* melt-quenched amorphous Ta2O5, C_{i}: DFT-HSE06 (remark: this method failed its lab check; a learned potential made the glass; often metastable) standard deviation over sites of the transition level above valence band (+1/0) 0.35 eV, standard deviation over sites of the transition level above valence band (0/-1) 0.23 eV, standard deviation over sites of the transition level above valence band (+1/-1) 0.26 eV, standard deviation over sites of the transition level above valence band (-1/-3) 0.19 eV
* melt-quenched amorphous SiN1.333, Ca_{Si}: DFT-HSE06 (remark: this method failed its lab check in oxides; a learned potential made the glass; the carrier often lies away from the defect) standard deviation over sites of the transition level above valence band (0/-2) 0.68 eV